DFT results

Sc$_{2}$TaC$_{2}$ (P-3m1, no. 164) by DFT (r2SCAN) -> volume 14.4 Å³/atom
La8Bi3SbTe4 (R-3m) by r²SCAN+rVV10 -> plasma frequency 3.56 eV, rms Fermi velocity 6.14 ×10⁵ m/s, resistivity times mean free path 24.8 ×10⁻¹⁶ Ω m², lowest plasma frequency 3.49 eV, highest plasma frequency 3.68 eV, resistivity times mean free path along best axis 23.4 ×10⁻¹⁶ Ω m²
SrHfPt2 (P4/mmm) by DFT (r2SCAN) -> bulk modulus 101 GPa
SrAc$_{2}$S$_{4}$ (I-42d, no. 122) by r²SCAN+rVV10 -> mean electron mass 0.60 m_e
RuIrGe$_{2}$ (Pmc2$_{1}$, no. 26) by DFT (r2SCAN) -> states at the Fermi level 0.30 per eV per atom
Mg4Se3S (R3m), (11-20) surface by DFT (r2SCAN) -> surface energy 0.56 J/m2
Zr4NbAl3 (P4/mmm) by DFT (r2SCAN) -> electrons per atom (filled shells, Zr 4d) 3.1, band centre from the Fermi level (filled shells, Zr 4d) -1.83 eV, electrons per atom (filled shells, Nb 4d) 4.4, band centre from the Fermi level (filled shells, Nb 4d) -1.43 eV, electrons per atom (filled shells, Al 3p) 2.3, band centre from the Fermi level (filled shells, Al 3p) -2.51 eV
Sr$_{2}$La$_{4}$Bi$_{3}$O$_{2}$ (I4/mmm, no. 139) by r²SCAN+rVV10 -> states at the Fermi level per eV per atom of its element (Sr 4d) 0.056, states at the Fermi level per eV per atom of its element (La 5d) 0.64, states at the Fermi level per eV per atom of its element (La 4f) 0.075, states at the Fermi level per eV per atom of its element (Bi 6s) 0.001, states at the Fermi level per eV per atom of its element (Bi 6p) 0.031, states at the Fermi level per eV per atom of its element (O 2p) 0.024
B-type scandia, manganese at the scandium position (MnSc), lattice site 4i, frac. coords [0.47, 0, 0.18] by r²SCAN with HSE06 band edges (remark: further charges may be stable) -> transition level above valence band (+1/0) 2.53 eV, transition level below conduction band (+1/0) 2.70 eV, transition level above valence band (0/-1) 3.21 eV, transition level below conduction band (0/-1) 2.02 eV
Cd$_{2}$Zn$_{3}$Te$_{5}$ (Cm, no. 8), gallium at the cadmium position (GaCd) (site 2 of 2), 1/6 substitution by DFT (PBEsol) (remark: doubtful: the moment doesn't fit the electron count, so bands are partly filled on this k-mesh) -> net spin moment of the cell 0.760 μB, largest spin moment on one atom 0.161 μB
B2 cesium fluoride by DFT (r2SCAN) -> energy of formation -2.78 eV/atom; vs experiment: CsF (Fm-3m): formation enthalpy -553 kJ/mol (298 K)
HgZnSe$_{2}$ (I-42d, no. 122), mercury-on-zinc antisite defect (HgZn), defect formation energy minimized over growth conditions by r²SCAN+rVV10 with HSE06 band edges -> formation energy with Fermi level in mid gap 0.17 eV